DFT results

With r2SCAN meta-GGA, we obtain for hexagonal Pt$_{2}$LaB [P6$_{2}$22] an ω$_{p}$ of 2.70 eV, a Fermi-surface rms average of v$_{F}$ of 4.32 ×10⁵ m/s, a ρ$_{0λ}$ product of 29.8 ×10⁻¹⁶ Ω m², a smallest intraband plasma frequency of 2.44 eV, a Drude plasma energy (maximum over directions) of 3.16 eV and a ρλ product along the best axis of 22.1 ×10⁻¹⁶ Ω m².